Calculated properties

compound	space group	functional	unit-cell volume [Å³]	number of atoms in the cell
ThO(CO3)	P-62c	r2SCAN+rVV10	413.3	36